At the DFT (r2SCAN) level, Cu2CmO4 (I41/a) shows a unit-cell volume (28 atoms) of 320.0 Å³.